First-principles data

At the MACE-MPA-0 (machine-learned potential) level, MoIrAu (space group P21/m) shows a cell volume V (6 atoms) of 94.07 Å³.

According to GGA-PBE, CaNiGeH (space group P4/nmm) has a cell volume V of 124.5 Å³ and a number of atoms in the cell of 8.